Q: What does r2SCAN meta-GGA give for monoclinic MgSeO₃·2H₂O (P2₁/c)?
A: The mean Bader charge (Mg) is 1.77 e, the mean Bader charge (H) is 0.63 e, the mean Bader charge (Se) is 2.07 e and the mean Bader charge (O) is -1.28 e.

Q: What does r2SCAN meta-GGA give for Y2V4Ga3C3 (C2/c)?
A: The mean Bader charge (Y) is 1.65 e, the mean Bader charge (V) is 1.21 e, the mean Bader charge (Ga) is -0.86 e and the mean Bader charge (C) is -1.84 e.

Q: What does r2SCAN meta-GGA give for hexagonal EuTl₃ (P6₃/mmc)?
A: The mean Bader charge (Eu) is 1.25 e and the mean Bader charge (Tl) is -0.42 e.

Q: What does r2SCAN meta-GGA give for K2MnRh2S6 (C2/m)?
A: The mean Bader charge (K) is 0.82 e, the mean Bader charge (Mn) is 1.36 e, the mean Bader charge (Rh) is 0.63 e and the mean Bader charge (S) is -0.71 e.

Task: estimate the r2SCAN+rVV10 result for monoclinic AuAlSe₂ (P2₁/m).
Answer: mean Bader charge (Au) -0.01 e, mean Bader charge (Al) 2.21 e and mean Bader charge (Se) -1.10 e

Q: What does r2SCAN meta-GGA give for orthorhombic NbVB₃ (Cmcm)?
A: The mean Bader charge (Nb) is 1.44 e, the mean Bader charge (V) is 1.11 e and the mean Bader charge (B) is -0.85 e.

Q: What does r2SCAN+rVV10 give for triclinic C₁₄H₁₄N₂O₄S (P-1)?
A: The mean Bader charge (C) is 0.03 e, the mean Bader charge (H) is 0.10 e, the mean Bader charge (O) is -0.94 e, the mean Bader charge (N) is -0.58 e and the mean Bader charge (S) is 3.15 e.

Task: estimate the r2SCAN meta-GGA result for CaAs2 (Cmcm).
Answer: mean Bader charge (Ca) 1.40 e and mean Bader charge (As) -0.70 e

Task: estimate the r2SCAN meta-GGA result for Nb3Zn (Pm-3m).
Answer: mean Bader charge (Nb) 0.25 e and mean Bader charge (Zn) -0.76 e

Q: What does r2SCAN meta-GGA give for hexagonal BaYPd₄In₂ (P-6m2)?
A: The mean Bader charge (Ba) is 1.24 e, the mean Bader charge (Y) is 1.77 e, the mean Bader charge (Pd) is -0.89 e and the mean Bader charge (In) is 0.28 e.

Q: What does r2SCAN meta-GGA give for orthorhombic La₃Zn₄Ge₄ (Immm)?
A: The mean Bader charge (La) is 1.45 e, the mean Bader charge (Zn) is -0.13 e and the mean Bader charge (Ge) is -0.96 e.